r2SCAN gives Mg2Hg2TeSe3 (C2) (gap: HSE06, wavelength: 1064, thickness: 500) a calculated Kane energy of the transition across the least direct gap of 2.95 eV.

r2SCAN predicts that Ruddlesden-Popper SnBa₂O₄ (I4/mmm, no. 139) (gap: HSE06, wavelength: 470, thickness: 500) has a calculated Kane energy of the transition across the least direct gap of 2.50 eV.